Simulation summary

ZnAl5 [P2/m]; DFT (r2SCAN); unit-cell volume (6 atoms): 94.16 Å³